First-principles data

the study of adsorption in HSE06+D4 (starting from r2SCAN+rVV10's structures) gives the (110) surface of Ba₄InAs₃Te in Cmmm, No. 65 an energy of adsorption of oxygen from D4-corrected HSE06 of -0.07 eV, an energy of adsorption of sulfur from D4-corrected HSE06 of -1.33 eV and a difference in adsorption energies ΔE_ads(O) − ΔE_ads(S) from D4-corrected HSE06 of 1.27 eV.